Simulation summary

At the PET-OMAD-S (machine-learned potential) level, Cs2KInCl6 (space group R-3) shows a unit cell volume (hexagonal axes, 30 atoms) of 966.3 Å³.

At the r2SCAN+rVV10 level, CsBi₂ClF₆ (space group C2/m, no. 12) shows a unit cell volume (Z = 2) of 363.6 Å³ and a volume per atom of 18.18 Å³.

According to r²SCAN, Nb₂Ru₃Sn₂ (space group R3m, no. 160) has a unit-cell volume (hexagonal axes, Z = 3) of 367.7 Å³ and a volume per atom of 17.51 Å³.

According to r²SCAN, SnGe (space group Cmc2₁, no. 36) has a cell volume of 224.3 Å³ and a number of formula units Z of 4.